## (001) Ni₃Bi₂Te₂ surface (C2/m), 11.5 Å film
PBEsol+DMFT results
Sommerfeld coefficient γ: 12.901 mJ/(mol K²)

## (100) TaCo₅ surface (Cmmm), 5.3 Å film
PBEsol+DMFT results
Sommerfeld coefficient γ: 130.80 mJ/(mol K²)

## Hf₅Mo (Cmmm)
PBEsol+DMFT results
Sommerfeld coefficient γ: 15.126 mJ/(mol K²)

## W₂MoGeC₄ (P3m1), on the lattice of W2MoSiC4
PBEsol+DMFT results
Sommerfeld coefficient γ: 9.088 mJ/(mol K²)